First-principles data

With PBEsol+DMFT at 600 K with a fixed double counting, paramagnetic, we obtain for Co8AlSi4 (R-3m) (double counting: fixed, bands: pbesol, kelvin: 600) an energy gap from paramagnetic DMFT of 0.0 eV, a DMFT mass renormalization of 2.22, a DMFT electronic specific heat coefficient per formula unit of 128.1 mJ/(mol K²), a largest PM-state long-lived site magnetic moment along one axis calculated with DMFT of 1.00 μB and a maximum instantaneous local moment along a single axis (DMFT) of 1.62 μB. With r2SCAN meta-GGA, we obtain for orthorhombic Tm2NpN4 (Pbam) an effective electron mass in the c direction of 0.88 m₀, an effective electron mass in the a direction of 0.92 m₀ and an electron effective mass along [010] of 9.9 m₀. Calculations on cubic Sc6Mg2CN (Fm-3m) with r2SCAN meta-GGA yield an electric field gradient V_zz at N of 0.00 ×10²¹ V/m². With PET-MAD-S 1.6 (machine-learned potential), we obtain for monoclinic NaTlAs (C2/m) (remark: without LO-TO splitting) a highest optical phonon frequency at Γ of 188 cm⁻¹.